Calculated properties

Q: What does PBEsol give for YGaO2Te [P4mm]?
A: The calculated band gap is 0.00 eV.

Task: estimate the r²SCANh result for Zr₂SrBaSeS₅ [P2₁/m].
Answer: calculated band gap 1.16 eV